DFT results

r2SCAN run on W4Mo3Cr in P4/mmm finished: electron spin polarisation at εF = -3 %
r2SCAN+U run on SrY3Fe4O12 in Pm finished: electron spin polarisation at εF = -2 %